Computed values

We ran HSE06 hybrid DFT on tetragonal Ag6GeO4(SO4) (I4_1/amd, #141) and found that its calculated E_gap is 0.79 eV. We ran HSE06 hybrid DFT on the complex formed by a H interstitial and a Si antisite on the Hf site in zircon-type HfSiO4 and found that its (1+/2+) defect level above the top of the valence band is 0.33 eV, its (1+/2+) defect level below the bottom of the conduction band is 6.91 eV, its (1-/1+) defect level above the top of the valence band is 3.97 eV and its (1-/1+) defect level below the bottom of the conduction band is 3.28 eV. When Fm-3m RbI(100) on P21 HfZrO4(001) [ferroelectric hafnia (100)] is calculated with r2SCAN+rVV10, the work of separation W_sep is 0.44 J m⁻², the smallest cross-interface atomic separation is 2.99 Å and the dipole potential step across the interface is -1.53 eV. When cubic ScMnPd2 (Fm-3m, #225) is calculated with r2SCAN meta-GGA, the interband part of Im ε(ω) at a photon energy of 3 eV is 9.5 and the interband part of Im ε(ω) at a photon energy of 5 eV is 10. We ran DFT (PBEsol) on LiCa4P3N6 (Im-3m) and found that its lowest zone-center optical phonon frequency (negative if imaginary) is -596.7 cm^-1. We ran HSE06@PBE on monoclinic ordered HfMo0.5W0.5O5 (Pm, #6) (+0.5% biaxial strain in the (001) plane) and found that its calculated E_gap is 2.62 eV. We ran r2SCAN meta-GGA on monoclinic RbLaPd2H6 (C2/c, #15) and found that its electron effective mass in a direction tilted 14 degrees from the c axis is 0.68 m_0, its electron effective mass along b is 2.7 m_0 and its electron mass in a direction 14° away from the perpendicular to the b–c plane is 2.9 m_0. When hexagonal CeNiAl (P-62m, #189) is calculated with r2SCAN meta-GGA, the principal EFG component Vzz at the Al site is -0.59 ×10²¹ V/m², the Al quadrupolar asymmetry parameter ηQ is 0.33, the Al quadrupolar coupling magnitude is 2.09 MHz and the highest NQR transition frequency for Al is 0.614 MHz. When trigonal CaBi2O6 (P-31m, #162) (at 600 K) is calculated with r2SCAN meta-GGA, the intragrain lattice thermal conductivity along a for a grain size of 100 nm is 3.1 W m⁻¹ K⁻¹, the lattice contribution to the thermal conductivity along b within one grain of size 100 nm is 3.1 W m⁻¹ K⁻¹ and the κL along c in a single 100 nm grain is 1.6 W m⁻¹ K⁻¹. We ran PBEsol + SOC on tetragonal Ta2Te (P4/nmm, #129) and found that its ΔSC is 0.38 meV, its relative spread of the superconducting gap is 31 %, its London length λL is 100 nm, its superconducting coherence length is 86 nm, its renormalized Sommerfeld coefficient γ0(1 + λep) is 9.1 mJ/(K² mol of formula units) and its total density of states at EF (spin up + spin down) is 0.79 per eV per atom. We ran r2SCAN meta-GGA on tetragonal TaRuPt2 (P4/mmm, #123) and found that its single-crystal elastic constant C11 is 448 GPa, its single-crystal elastic constant C12 is 226 GPa, its single-crystal elastic constant C13 is 220 GPa, its single-crystal elastic constant C33 is 457 GPa, its single-crystal elastic constant C44 is 189 GPa and its single-crystal elastic constant C66 is 192 GPa. We ran r2SCAN meta-GGA on trigonal ordered Mg0.25Hg0.25Zn0.5Te (P3m1, #156) and found that its orientationally averaged effective hole mass (harmonic average) is 0.233 m_0. When orthorhombic Ta7W (Cmmm, #65) is calculated with HSE06 hybrid DFT, the lowest zone-center optical phonon frequency (negative if imaginary) is 95.89 cm^-1. When orthorhombic ordered MgSn0.5Ge0.5N2 (Pmn2_1, #31) is calculated with HSE06 hybrid DFT, the calculated minimum vertical gap between the valence and conduction bands is 2.73 eV, the calculated band gap with SOC is 2.73 eV and the calculated direct band gap with SOC is 2.73 eV. We ran rev-vdW-DF2 on monoclinic Li5PSe4Cl2 (Cm, #8) and found that its formation energy per atom is -1.18 eV per atom. We ran HSE06 + SOC on the interface of Ge with AlP1−xSbx (x = 0.25) (substrate: Ge(110)) and found that its band offset VBM(first layer) − VBM(second layer) is 1.044 eV, its calculated band gap Eg of the first layer is 0.716 eV and its calculated band gap Eg of the second layer is 1.540 eV. When a BaSi6 contact to β-Ga2O3(100) is calculated with r2SCAN meta-GGA, the specific interfacial energy is -1.00 J m⁻². We ran r2SCAN meta-GGA on hexagonal Y2Pd6Sb3 (P-62m, #189) and found that its interband part of Im ε(ω) at a photon energy of 3 eV is 10 and its interband part of Im ε(ω) at a photon energy of 5 eV is 5.2. When tetragonal Cs3CdH5 (I4/mcm, #140) is calculated with r2SCAN meta-GGA, the DOS effective mass md* of the conduction band is 1.9 m_0, the electron effective density of states (Nc) at 300 K is 6.3e+19 per cm³, the ΔE to next CB is 0.00 eV, the hole effective mass mh* is 0.93 m_0, the hole DOS mass mdh is 0.89 m_0 and the 300 K effective density of valence-band states NV is 2.1e+19 per cm³. We ran r2SCAN and r2SCAN+rVV10 on orthorhombic Rb2S5 (P2_12_12_1, #19) and found that its largest component of the Pockels tensor is 1.45 pm/V, its largest EO figure of merit n³r is 10.6 pm/V and its highest n³r normalized by the relative permittivity in the field direction is 1.61 pm/V. We ran HSE06 hybrid DFT on cubic Cs6OTe2 (Fm-3m, #225) and found that its formation energy per atom is -1.10 eV per atom. When HfZrSeS5 (Pm) (at 300 K) is calculated with r2SCAN+rVV10, the force from third-order IFCs as % of that from second-order IFCs at classical thermal displacements is 16, the 4ph percentage of the scattering rate of heat-carrying modes is 7 and the percentage of lattice thermal conductivity from wave-like tunnelling is 1. When trigonal ordered Si0.5Ge0.5 (P3m1, #156) (at 1.5 GPa) is calculated with r2SCAN meta-GGA, the atomic volume is 20.9 Å³/atom. We ran r2SCAN + SOC on n-type carriers in tetragonal Ag2ZnGeTe4 (I-4, #82) (remark: The undoped crystal's own electrons and holes change the coefficient by 10 μV/K or more up to 10¹⁸ per cm³ at 600 K and up to 10¹⁹ at 900 K, and the second set's often at heavier doping and lower temperature too. Those values hang on the gap, and on giving electrons and holes the same relaxation time. r2SCAN usually makes a gap too narrow. HSE06 gives these bands a gap of 0.72 eV) and found that its thermoelectric power (TEP) at 900 K with doping of 1e+18 per cubic centimetre is -57 μV K⁻¹, its thermoelectric power (TEP) at 900 K with doping of 1e+19 per cubic centimetre is -195 μV K⁻¹, its thermoelectric power (TEP) at 900 K with doping of 1e+20 per cubic centimetre is -192 μV K⁻¹ and its thermoelectric power (TEP) at 900 K with doping of 1e+21 per cubic centimetre is -76 μV K⁻¹.